DFT results

CsK₂PuBr₆ in P2₁/c; r2SCAN+U; site-projected magnetic moment of Pu: 4.80 μB